{"compound": "Y1.5Gd0.5O3", "space_group": "Ia-3", "system": "random alloy", "method": "DFT (r2SCAN)", "mean magnitude of m_s(Gd) inside atomic spheres [μ_B]": 6.85}
{"compound": "GdAlxGa1−xO3 (x = 0.75)", "space_group": "Pnma", "system": "random mixed crystal", "method": "DFT (r2SCAN)", "mean magnitude of m_s(Gd) inside atomic spheres [μ_B]": 6.86}